Compound	Symmetry	Case	Functional	Direction-averaged lattice thermal conductivity at 600 K from the phonon BTE with a machine-learning interatomic potential [W/(m·K)]	BTE-calculated κ_latt in the direction of easiest heat flow at 600 K (ML interatomic potential) [W/(m·K)]	Lowest principal lattice thermal conductivity (LTC) at 600 K from a phonon BTE calculation with a machine learning potential (MLP) [W/(m·K)]	κ_ph anisotropy ratio (max/min, 600 K, MLFF + BTE)	Average lattice thermal conductivity without isotope scattering at 600 K from the Boltzmann transport equation with a machine-learned interatomic potential [W/(m·K)]	Mean frequency-normalised phonon linewidth at 600 K from MLIP-based Boltzmann transport [%]
ZnGa2O4	Fd-3m	temperature: 600	Boltzmann equation in PET-OMat, on a structure that the potential relaxed and DFT didn't	8.27	8.27	8.27	1.00	8.31	3.99